First-principles data

Q: What does r2SCAN meta-GGA give for IrPdZr<sub>3</sub> (Cmcm)?
A: The bulk modulus is 150 GPa.

Q: What does r²SCAN+rVV10 give for Ge<sub>2</sub>Se<sub>4</sub>Ta (P-3m1)?
A: The crystallographic density D<sub>x</sub> is 6.64 g/cm3, the formation energy ΔE<sub>cp</sub> relative to the most competing phases is 41 meV atom⁻¹, the crystal binding energy relative to isolated atoms is 4.40 eV per atom and the DOS at E<sub>F</sub> is 0.27 per eV per atom.

Task: estimate the r²SCAN+U+rVV10 result for Cl<sub>6</sub>Na<sub>3</sub>V (C2).
Answer: computed minimum direct energy gap 1.61 eV

Task: estimate the GGA-PBEsol result for MoNiRu (P-6m2).
Answer: density of states N(E) averaged over approximately E<sub>F</sub> ± 0.2 eV 1.473 states/eV per atom, Fermi velocity averaged over the Fermi surface 2.874 10⁵ m/s, G<sub>Hill</sub> 71.82 GPa, Young's modulus E in the Hill approximation 198.5 GPa, c<sub>11</sub> 418.0 GPa and c<sub>12</sub> 237.2 GPa

Q: What does M11 give for AlAs<sub>4</sub>In<sub>5</sub>Sb<sub>2</sub> (Pmm2) (+3.6% [010]/[100] shear strain)?
A: The computed minimum direct band gap is 4.340 eV.

Task: estimate the GGA-PBEsol result for gupeiite (Fe<sub>3</sub>Si) (-2.4% strain along the [001] axis, no transverse cell relaxation).
Answer: lowest Γ-point phonon frequency excluding acoustic modes (imaginary reported as negative) 274.9 cm⁻¹

Task: estimate the GGA-PBEsol result for Ca<sub>3</sub>LaNP<sub>2</sub> (Immm).
Answer: average volume per atom 23 Å^3/atom

Q: What does r2SCAN meta-GGA give for GaMgZn (C2/m)?
A: The reflectance dip wavelength is 720 nm and the reflectivity at the dip wavelength is 66 %.

Q: What does r²SCAN with HSE06 band edges give for Al<sub>Sn</sub> in O<sub>8</sub>Sn<sub>3</sub>Ti (Immm) (Wyckoff position 2b at (0, 0.5, 0.5), most favourable chemical potential limit for the defect)?
A: The formation energy in the +1 charge state with the Fermi level at the valence band maximum is 1.86 eV and the formation energy in the -1 charge state with the Fermi level at the valence band maximum is 2.61 eV.

Q: What does r²SCAN+rVV10 give for electron self-trapping in P<sub>2</sub>S<sub>6</sub>Te (R3)?
A: The self-trapping energy is 0.56 eV, the trap level below the conduction band edge is 1.29 eV and the energy cost of the lattice distortion is 0.73 eV.

Task: estimate the r2SCAN meta-GGA result for Ba2Yb(BO3)2Cl (P21/m).
Answer: elastic stiffness constant C<sub>11</sub> 180 GPa, elastic stiffness constant C<sub>12</sub> 45.0 GPa, elastic stiffness constant C<sub>13</sub> 53.4 GPa, elastic stiffness constant C<sub>22</sub> 164 GPa, elastic stiffness constant C<sub>23</sub> 55.5 GPa and elastic stiffness constant C<sub>33</sub> 86.9 GPa

Q: What does r²SCAN with HSE06 band edges give for Y on Mg's site in MgF2 (Pbcn) (remark: further charges may be stable)?
A: The number of unpaired electrons (q = +1) is 0.00 and the number of unpaired electrons (q = 0) is 1.

Q: What does GGA-PBEsol give for AsGd (Fm-3m)?
A: The ΔH<sub>f</sub> is -1.6 eV per atom.
In the lab, it shows a formation enthalpy of -1.61 eV/atom (NaCl structure).

Task: estimate the r2SCAN meta-GGA result for Hf<sub>2</sub>N<sub>2</sub>O (P1).
Answer: elastic stiffness constant C<sub>24</sub> -1.4 GPa, elastic stiffness constant C<sub>25</sub> -0.1 GPa, elastic stiffness constant C<sub>26</sub> -6.9 GPa, elastic stiffness constant C<sub>34</sub> 1.4 GPa, elastic stiffness constant C<sub>35</sub> 1.9 GPa and elastic stiffness constant C<sub>36</sub> 8.1 GPa

Q: What does r²SCAN+U give for Fe<sub>2</sub>Li<sub>4</sub>O<sub>7</sub>Si (P-1)?
A: The magnetization M is 0.0 μ_B/atom.

Task: estimate the r²SCAN+U result for F<sub>6</sub>MgO<sub>2</sub>V<sub>2</sub> (P1).
Answer: bulk modulus 37 GPa